Calculated properties

1. Be2Si2As3P (C2): r2SCAN with spin–orbit coupling undoped carriers of each sign (600 K) 4.2e+14 per cm³, undoped carriers of each sign (900 K) 4.5e+16 per cm³
2. TiP2 (Pnma): HSE06 with spin–orbit coupling undoped carriers of each sign (300 K) 7.9e+20 per cm³, undoped carriers of each sign (600 K) 8.8e+20 per cm³, undoped carriers of each sign (900 K) 1e+21 per cm³
3. Ag2CdSnTe3S (Cm): r2SCAN with spin–orbit coupling (remark: The undoped crystal's own electrons and holes change the coefficient by 10 μV/K or more up to 10¹⁸ per cm³ at 300 K, up to 10¹⁹ at 600 K and up to 10²⁰ at 900 K, and the second set's often at heavier doping and lower temperature too. Those values, of which some even have their sign reversed, hang on the gap, and on giving electrons and holes the same relaxation time. r2SCAN usually makes a gap too narrow. HSE06 gives these bands a gap of 0.57 eV) undoped carriers of each sign (300 K) 7.4e+16 per cm³, undoped carriers of each sign (600 K) 1.6e+18 per cm³, undoped carriers of each sign (900 K) 7.9e+18 per cm³
4. grumiplucite (HgBi2S4): r2SCAN with spin–orbit coupling (remark: The undoped crystal's own electrons and holes change the coefficient by 10 μV/K or more up to 10¹⁸ per cm³ at 900 K, and the second set's often at heavier doping and lower temperature too. Those values hang on the gap, and on giving electrons and holes the same relaxation time. r2SCAN usually makes a gap too narrow. HSE06 gives these bands a gap of 1.35 eV) undoped carriers of each sign (600 K) 2.6e+15 per cm³, undoped carriers of each sign (900 K) 1.9e+17 per cm³
5. Sc2GeTe4 (C2/m): r2SCAN with spin–orbit coupling (remark: The undoped crystal's own electrons and holes change the coefficient by 10 μV/K or more up to 10¹⁹ per cm³ at 600 K and up to 10²⁰ at 900 K, and the second set's often at heavier doping and lower temperature too. Those values, of which some even have their sign reversed, hang on the gap, and on giving electrons and holes the same relaxation time. r2SCAN usually makes a gap too narrow. HSE06 gives these bands a gap of 0.66 eV) undoped carriers of each sign (300 K) 1.9e+16 per cm³, undoped carriers of each sign (600 K) 2.2e+18 per cm³, undoped carriers of each sign (900 K) 1.5e+19 per cm³
6. SrRh2P4O14 (P-1): r2SCAN with spin–orbit coupling undoped carriers of each sign (900 K) 8.9e+15 per cm³
7. SnNaP (P63mc): HSE06 with spin–orbit coupling undoped carriers of each sign (600 K) 4.7e+15 per cm³, undoped carriers of each sign (900 K) 2.4e+17 per cm³
8. ZrCu2TeSeS (C2/m): HSE06 with spin–orbit coupling undoped carriers of each sign (600 K) 5.6e+16 per cm³, undoped carriers of each sign (900 K) 1e+18 per cm³
9. Y3AlC (Pm-3m): r2SCAN with spin–orbit coupling (remark: The undoped crystal's own electrons and holes change the coefficient by 10 μV/K or more up to 10²⁰ per cm³ at 300 K, up to 10²¹ at 600 K and up to 10²¹ at 900 K, and the second set's often at heavier doping and lower temperature too. Those values, of which some even have their sign reversed, hang on the overlap, and on giving electrons and holes the same relaxation time. r2SCAN can close a real gap. HSE06 gives these bands no gap) undoped carriers of each sign (300 K) 9.4e+19 per cm³, undoped carriers of each sign (600 K) 1.7e+20 per cm³, undoped carriers of each sign (900 K) 2.9e+20 per cm³
10. GaCa3N3 (P63/m): r2SCAN with spin–orbit coupling (remark: The undoped crystal's own electrons and holes change the coefficient by 10 μV/K or more up to 10¹⁸ per cm³ at 900 K, and the second set's often at heavier doping and lower temperature too. Those values hang on the gap, and on giving electrons and holes the same relaxation time. r2SCAN usually makes a gap too narrow. HSE06 gives these bands a gap of 1.86 eV) undoped carriers of each sign (900 K) 4e+16 per cm³
11. AgIn3P2Se2 (P-4m2): HSE06 with spin–orbit coupling undoped carriers of each sign (600 K) 1.9e+15 per cm³, undoped carriers of each sign (900 K) 8.2e+16 per cm³
12. CuAg2PSe4 (I-4): r2SCAN with spin–orbit coupling (remark: The undoped crystal's own electrons and holes change the coefficient by 10 μV/K or more up to 10¹⁸ per cm³ at 600 K and up to 10¹⁹ at 900 K, and the second set's often at heavier doping and lower temperature too. Those values, of which some even have their sign reversed, hang on the gap, and on giving electrons and holes the same relaxation time. r2SCAN usually makes a gap too narrow. HSE06 gives these bands a gap of 1.22 eV) undoped carriers of each sign (600 K) 1.1e+17 per cm³, undoped carriers of each sign (900 K) 1.7e+18 per cm³